{"formula": "ordered W₀.₅Mo₀.₅N₂H₂", "sg": "#187", "xc": "r²SCAN+rVV10", "volume of the conventional unit cell (10 atoms) [Å³]": 80.00}
{"formula": "SnCs₄Se₄", "sg": "#215", "xc": "DFT-r2SCAN", "conventional cell volume (Z = 1) [Å³]": 384.1, "volume per atom [Å³]": 42.68}
{"formula": "Zn₂CdMg₃O₆", "sg": "#6", "xc": "DFT-r2SCAN", "cell volume (12 atoms) [Å³]": 150.2}
{"formula": "FeCo2InC", "sg": "P4/mmm", "xc": "DFT-r2SCAN", "volume of the conventional unit cell [Å³]": 57.25, "number of atoms in the cell": 5}
{"formula": "VSeCl", "sg": "#12", "xc": "r²SCAN+rVV10", "volume of the unit cell (12 atoms) [Å³]": 257.9}
{"formula": "Co₂VSi₃", "sg": "#160", "xc": "DFT-r2SCAN", "conventional cell volume (hexagonal axes, Z = 3) [Å³]": 231.4, "volume per atom [Å³]": 12.85}
{"formula": "Sb₂SiWO₈", "sg": "#6", "xc": "rev-vdW-DF2", "cell volume V [Å³]": 187.0, "number of atoms in the cell": 12}
{"formula": "Zn₃CdSe₂STe", "sg": "#8", "xc": "DFT-PBEsol", "unit cell volume [Å³]": 387.3, "number of formula units Z": 2}